| formula | space group | method | result |
|---|---|---|---|
| MgZnSnGeO₆ | #146 | MACE-MPA-0+D3(BJ) (machine-learned potential) | unit cell volume (hexagonal axes) 324.4 Å³; number of formula units Z 3; volume per atom 10.81 Å³ |
| Cu2GeTe3 | Cm | HSE | unit cell volume (Z = 2) 324.9 Å³ |
| KSbSe₂ | #2 | BLYP | unit cell volume 601.6 Å³; number of formula units Z 4 |
| ZnHgSeTe | Pmm2 | PET-OMat-S (machine-learned potential) | unit cell volume (4 atoms) 120.0 Å³ |
| NaRhCd₃ | #164 | r²SCAN+rVV10 | unit cell volume 218.5 Å³; number of formula units Z 2 |
| Cu₂InSn | #59 | SevenNet-0 (machine-learned potential) | unit cell volume 153.9 Å³; number of atoms in the cell 8 |
| TaCrN2 | P-6 | GGA-PBE | unit cell volume 125.1 Å³; number of formula units Z 3 |
| Ba6SnSiO10 | I-42m | GGA-PBEsol | unit cell volume 629.7 Å³; number of formula units Z 2 |